Calculated properties

vdW-DF2 gives GdAgGe (P-62m) a unit cell volume of 213.4 Å³ and a number of atoms in the cell of 9.

DFT (PBEsol) gives PbSn4ZnSe6 (P2/m) a cell volume V of 305.1 Å³, a number of formula units Z of 1 and a volume per atom of 25.43 Å³.

DFT (r2SCAN) predicts that Sn2Pb3STe4 (Imm2) has a unit cell volume (20 atoms) of 652.9 Å³ and a volume per atom of 32.65 Å³.

BEEF-vdW gives SrLaSn4 (P2/m) (remark: doubtful: it relaxed to a cell whose proportions differ from the given one's by over 8%) a cell volume (Z = 1) of 197.2 Å³ and a volume per atom of 32.87 Å³.

r2SCAN+rVV10 predicts that Sn2NbSiS6 (P1) has a volume of the conventional unit cell of 943.6 Å³ and a number of atoms in the cell of 40.

DFT (r2SCAN) gives Sr2ZnTeO6 (C2/m) a unit cell volume of 251.4 Å³ and a number of atoms in the cell of 20.

DFT (r2SCAN) gives NaAcGeSe4 (P21) a unit cell volume of 434.6 Å³ and a number of formula units Z of 2.

DFT (r2SCAN) gives NaCdF3 (R3c) a unit cell volume (hexagonal axes) of 426.0 Å³, a number of formula units Z of 6 and a volume per atom of 14.20 Å³.